Calculated properties

AuSn2Bi [P21/m] | PBEsol | unit cell volume 199.4 Å³ | number of formula units Z 2
Zn4S2SeTe [P3m1] | Stillinger-Weber (force field) | cell volume 367.7 Å³ | number of atoms in the cell 16
double perovskite Cs2AgAsCl6 | PBE | cell volume V (Z = 4) 1178 Å³
Ba2Si [Fm-3m] | HSE06 | volume of the unit cell (12 atoms) 511.3 Å³
MgLaNi2Si2 [P-3m1] | PET-OMat-S (machine-learned potential) | cell volume V (Z = 1) 102.2 Å³
Bi2HgS4 [Fd-3m] | r²SCAN | volume of the conventional unit cell (Z = 8) 1522 Å³
LiBa4B3N6 [Im-3m] | HSE06 | volume of the conventional unit cell 482.3 Å³ | number of formula units Z 2
Cu3SnO4 [P1] | r2SCAN+rVV10 | unit cell volume (80 atoms) 920.0 Å³
half-Heusler YPtBi | r²SCAN | conventional cell volume 301.3 Å³ | number of atoms in the cell 12
Pb3Zr2HfO9 [Amm2] | PBE | unit cell volume (30 atoms) 445.6 Å³
Cu3PaTe4 [P-43m] | r²SCAN | cell volume 232.3 Å³ | number of formula units Z 1
NiTa2F12 [P-1] | r2SCAN+rVV10 | unit cell volume (15 atoms) 193.3 Å³ | volume per atom 12.89 Å³
Ba2ZrHfO6 [P4/mmm] | SevenNet-l3i5+D3(BJ) (machine-learned potential) | unit-cell volume 148.9 Å³ | number of formula units Z 1
Ti2Co3Cu3 [Fmmm] | r²SCAN | volume of the conventional unit cell (Z = 4) 374.5 Å³
PdAl2 [Fm-3m] | r²SCAN | volume of the unit cell 205.6 Å³ | number of atoms in the cell 12
Pb3SnTi2O9 [P-3m1] | vdW-DF-cx | conventional cell volume 191.8 Å³ | number of formula units Z 1
CoMgGe [P4/nmm] | PBEsol | unit cell volume (6 atoms) 90.28 Å³
Ga3As2Sb [I-4m2] | PBE | unit-cell volume 311.1 Å³ | number of atoms in the cell 12
LaRhSi [P4/nmm] | r²SCAN | unit cell volume (Z = 2) 132.2 Å³ | volume per atom 22.04 Å³
Sc4MgZnGa2 [P4/mmm] | SevenNet-0 (machine-learned potential) | conventional cell volume 159.2 Å³ | number of formula units Z 1 | volume per atom 19.90 Å³
MgB2Se4 [I4/m] | r²SCAN | unit cell volume (Z = 2) 289.4 Å³ | volume per atom 20.67 Å³
MgK2ZnF6 [Fm-3m] | PBEsol | unit cell volume 520.4 Å³ | number of formula units Z 4
Ga2AlTe3 [C2/m] | r2SCAN+D3(BJ) | unit cell volume (Z = 4) 741.1 Å³ | volume per atom 30.88 Å³
Pb4HgSe2Te3 [R3m] | HISS | unit cell volume (hexagonal axes) 949.4 Å³ | number of atoms in the cell 30 | volume per atom 31.65 Å³
La6P2Se3S [C2/m] | r2SCAN+rVV10 | unit cell volume 659.3 Å³ | number of formula units Z 2
AgCuGa2Se4 [I-42m] | r2SCAN+D3(BJ)-ATM | unit-cell volume (16 atoms) 368.2 Å³
kesterite-type CuZn2InS4 | r²SCAN | unit cell volume (Z = 2) 325.8 Å³
Sr7Mg5Cd12As16 [Cm] | r²SCAN | volume of the unit cell (Z = 2) 2022 Å³
Tl2MgBr4 [Cmmm] | r2SCAN+rVV10 | conventional cell volume (14 atoms) 521.5 Å³
CsGaH4 [F-43m] | HSE06 | cell volume V 505.7 Å³ | number of atoms in the cell 24
PaON [F-43m] | r²SCAN | unit cell volume (Z = 4) 157.4 Å³
LaNi4RhH6 [P3m1] | r²SCAN | volume of the conventional unit cell 108.6 Å³ | number of formula units Z 1